Simulation summary

ZrCuSn2 intermetallic (No. 129) was studied in r2SCAN, where its resistivity temperature coefficient α at room temperature equals 0.35 % per K, its specific electrical resistance at 77 K equals 5.4 μΩ-cm, its 8 nm wire resistivity at room temperature along the best of three axes equals 43 μΩ-cm, its current-weighted MFP at room temperature equals 5.7 nm, its transport relaxation time τtr (Drude model, 300 K) equals 8.4 fs and its Wiedemann–Franz estimate of κe at room temperature equals 25 W/(m K).
Within r²SCAN with spin–orbit coupling, holes in Mg2CdZnSe4 (I-42m) is found to have a highest power factor normalised by the relaxation time at room temperature of 8.7 ×10¹⁰ W/(m K² s), a highest power factor normalised by the relaxation time at 600 K of 29 ×10¹⁰ W/(m K² s) and a highest power factor normalised by the relaxation time at 900 K of 50 ×10¹⁰ W/(m K² s).
the cesium terbium cadmium chloride CsTbCdCl6 (No. 149) was studied in r²SCAN+rVV10, where its density of states effective mass for electrons equals 0.83 m0, its effective density of states at the conduction band edge at room temperature equals 1.9e+19 per cm³, its energy difference between the first and second conduction bands equals 1.09 eV, its effective mass (holes) equals 11 m0, its hole density-of-states effective mass equals 14 m0 and its NV (300 K) equals 1.3e+21 per cm³.
K5AtCl4 (No. 166) was studied in r²SCAN shifted to the HSE06 gap with spin–orbit coupling, where its static index of refraction (electronic only) equals 1.64, its electronic dielectric constant equals 2.69, its index of refraction at 589 nm equals 1.67, its long-wavelength Δn equals 0.006, its birefringence Δn at 589 nm equals 0.005 and its Abbe value equals 26.
the potassium beryllium nitride KBeN (No. 64) was studied in mBJ (remark: doubtful), where its directionally averaged hole effective mass (harmonic mean) equals 2.728 m0.
Within r2SCAN, Ba2Ir3PdSn4 intermetallic (No. 115) is found to have a spectral reflectance R(λ) at 450 nm of 42 %, a spectral reflectance R(λ) at 550 nm of 52 %, a spectral reflectance R(λ) at 633 nm of 55 % and a spectral reflectance R(λ) at 650 nm of 56 %.
the rhodium platinum antimonide RhPtSb2 (No. 164) was studied in r2SCAN, where its maximum ρλ over the transport axes equals 12.4 ×10⁻¹⁶ Ω m².
Sr2SeBr2 (C2/m) was studied in DD-r²SCANH, where its calculated electronic band gap equals 5.68 eV.
MnCe6Si2S14 (No. 143) was studied in r²SCAN shifted to the HSE06 gap, where its refractive index at 589 nm (E ⊥ c) equals 2.54 and its refractive index at 589 nm for light polarized along c equals 2.56.
D022-GaMn3 (No. 139) (ε = +2% along [001], all other strain components zero) was studied in PBEsol, where its density of states N(E) averaged over approximately EF ± 0.2 eV equals 0.835 states/eV per atom, its mean Fermi velocity ⟨vF⟩ equals 2.843 10⁵ m/s, its spin polarisation near the Fermi level equals -50.69 %, its largest on-site spin moment equals 2.639 μB, its strain energy equals 2.831 meV atom⁻¹ and its axial stress under uniaxial loading (tensile positive) equals 3.957 GPa. Experimentally, unstrained GaMn3 (D0_22, I4/mmm) has an ordered moment of 3.29 μB (for Mn, 2b site, total magnitude, tilted 21 deg from c-axis, neutron diffraction).
NbMoSe3Te (P3m1) was studied in rVV10, where its lowest optical phonon frequency at Γ (imaginary shown as negative) equals 20.54 cm⁻¹.
The (112) surface of ordered ZnTe0.5Se0.5 (No. 115) (top layer Zn2TeSe, then Zn2TeSe) was studied in r²SCAN+rVV10, where its E_surf equals 0.46 J/m^2.
Within HSE06, rhodium germanide (No. 62) is found to have a calculated electronic band gap of 0.00 eV. As measured, it has a band gap of 0 eV (B31 (MnP type), a metal, no gap).
CuMnVO4 (Cmcm) was studied in Boltzmann equation in r²SCAN+U, where its mean phonon Γ/ω at room temperature (r2SCAN+U BTE) equals 14.6 %.
Within SevenNet-0+D3(BJ) (machine-learned potential), BaCaSe2O6 (R-3) is found to have an atomic volume of 17.0 A^3/atom.
CuF2·2H2O (No. 12) was studied in HSE06, where its calculated electronic band gap equals 5.28 eV.
Ba6K3SbAs2O3 (No. 12) was studied in LAK (remark: doubtful: it includes the strain energy of another functional's geometry), where its heat of formation equals -1.64 eV per atom.
C6H18Cl4P2Si (No. 14) was studied in HSE06+D3, where its calculated Eg (direct) equals 5.618 eV.
Within strained cells' levels (r²SCAN, without spin-orbit coupling), CaPo (Fm-3m) (temperature: 300, bands: hse06, carriers: electrons, doping: 19) is found to have an electron DP constant of 3.1 eV.
NbMnLaSrO6 (No. 7) was studied in HSE06, on the structure from r²SCAN, where its electronic dielectric constant equals 4.45.
Within r²SCAN with HSE06 band edges, holmium incorporated on the barium sublattice in barium titanium oxide Ba4Ti3O10 (No. 42) (on the 8c site with fractional coordinates (0, 0.07, 0)) (remark: further charges may be stable) is found to have a non-4f unpaired-electron count for net charge +1 of 0.00 and a non-4f unpaired-electron count for net charge 0 of 1.
Within r2SCAN, cubic magnesium silicide is found to have an average linear thermal expansion coefficient at 1000 K of 15.3 ×10⁻⁶ K⁻¹.
copper(III) fluoride (No. 12) was studied in HSE06, where its calculated electronic band gap of a single layer equals 3.82 eV.
the yttrium mercury selenide Y5HgSe4 (No. 87) was studied in r²SCAN+rVV10, where its absorptive part of the interband relative permittivity at 3 eV equals 5.6 and its absorptive part of the interband relative permittivity at 5 eV equals 5.2.
zinc gallium telluride (No. 121) was studied in r²SCAN+rVV10, where its specific heat cv at 298 K equals 0.235 J g⁻¹ K⁻¹.
CuAgSrBaO4 (No. 47) (+2.4% [100]/[001] shear strain) was studied in PET-MAD-S 1.6 (machine-learned potential), where its strain energy equals 0.974 meV atom⁻¹ and its tangential stress equals 0.895 GPa.
Within r2SCAN, ordered Cs0.5K0.5TlF2 (No. 10) is found to have an electron band mass of 0.63 m0.
cubic perovskite barium nickelate (with the lattice vectors of SrNiO3) was studied in r²SCAN+rVV10, where its density of states N(E) averaged over approximately EF ± 0.2 eV equals 0.812 states/eV per atom and its largest on-site spin moment equals 0.904 μB.
ordered LiBa0.5Ca0.5Bi (No. 164) was studied in vdW-DF3-opt2, where its lowest optical phonon frequency at Γ (imaginary shown as negative) equals 61.68 cm⁻¹.
Within HSE06, Ca2AsH (No. 129) is found to have a calculated Eg (direct) of 2.21 eV and a calculated Eg^SOC of 1.46 eV.
Lithium incorporated on the mercury sublattice in ordered Hg0.5Zn0.5Se (No. 33) (in the growth environment that most promotes this defect) was studied in r²SCAN+rVV10 with HSE06 band edges, where its defect formation energy of the +1 charge state for EF at the valence band edge equals 1.04 eV, its defect formation energy of the 0 charge state for EF at the valence band edge equals 0.67 eV and its defect formation energy of the -1 charge state for EF at the valence band edge equals 0.72 eV.
Sr2BrCl3 (Amm2) was studied in HSE06, where its calculated Eg (direct) equals 6.12 eV and its calculated Eg^SOC equals 6.07 eV.